Simulation summary

compound  symmetry  method  off-diagonal share of κ_lat at 300 K with the r2SCAN meta-GGA [%]  max/min LTC anisotropy at 300 K (DFT-r2SCAN + BTE)  lattice thermal conductivity along the least conductive direction at 300 K (BTE, r2SCAN) [W/m·K]  mean phonon Γ/ω (r2SCAN, 300 K) [%]  average κL at 300 K (BTE, r2SCAN) [W/m·K]
Rb4KTlCd2Ga2Se8  Pc  Boltzmann equation in r2SCAN  55  1.56  0.21  5.7  0.26